First-principles data

Formula & Symmetry & Theory & Result & experiment \\
\hline
monoclinic C$_{14}$H$_{19}$NO$_3$ & #4 & r2SCAN+rVV10 & formation energy relative to the convex hull 141 meV/atom; cohesive energy 4.72 eV/atom; mass per unit volume 1.31 g/cc & - \\
monoclinic ZnFe$_2$(AsO$_4$)$_2$(OH)$_2$ & #14 & r2SCAN+U & formation energy relative to the convex hull 0.0 meV/atom; mass per unit volume 4.32 g/cc & - \\
trigonal CaSn$_2$Se$_3$ & #164 & r2SCAN+rVV10 & formation energy relative to the convex hull 69 meV/atom; cohesive energy 3.90 eV/atom; mass per unit volume 5.29 g/cc; E$_{form}$ (SOC) -1.020 eV/atom & - \\
triclinic Cd$_2$P$_2$O$_7$ & #2 & r²SCAN & formation energy relative to the convex hull 0.0 meV/atom; cohesive energy 4.75 eV/atom; mass per unit volume 4.93 g/cc & density = 4.886 g/cm³ (X-ray cell) \\
triclinic AgGaGeS$_4$ & #1 & r²SCAN & formation energy relative to the convex hull 14 meV/atom; cohesive energy 3.58 eV/atom; mass per unit volume 3.90 g/cc & AgGaGeS4 (Fdd2): density = 3.97 g/cm³ (X-ray density, X-ray diffraction) \\
CsRbUO4 & I4mm & r²SCAN & formation energy relative to the convex hull 5 meV/atom; cohesive energy 5.44 eV/atom; mass per unit volume 6.18 g/cc; E$_{form}$ (SOC) -2.866 eV/atom & - \\
tetragonal Cs$_2$EuH$_4$ & #139 & r2SCAN+rVV10 & formation energy relative to the convex hull 56 meV/atom; cohesive energy 2.32 eV/atom; mass per unit volume 4.05 g/cc & - \\
rhombohedral AgVF$_6$ & #166 & r²SCAN & formation energy relative to the convex hull 24 meV/atom; cohesive energy 4.13 eV/atom; mass per unit volume 4.54 g/cc & - \\
Tl3HBr4 & Pmn21 & r2SCAN+rVV10 & formation energy relative to the convex hull 50 meV/atom; cohesive energy 2.65 eV/atom; mass per unit volume 6.36 g/cc; E$_{form}$ (SOC) -0.675 eV/atom & - \\
CsK2LiH4 & Cmcm & r²SCAN & formation energy relative to the convex hull 28 meV/atom; cohesive energy 1.97 eV/atom; mass per unit volume 2.13 g/cc & - \\
monoclinic K$_2$GeTe$_4$ & #14 & r2SCAN+rVV10 & formation energy relative to the convex hull 5 meV/atom; cohesive energy 2.93 eV/atom; mass per unit volume 4.28 g/cc; E$_{form}$ (SOC) -0.652 eV/atom & K2GeTe4 (monoclinic): density = 4.23 g/cm³ (directly measured) \\
Ag3CuF6 & P21/c & r2SCAN+U & formation energy relative to the convex hull 11 meV/atom; mass per unit volume 6.20 g/cc & - \\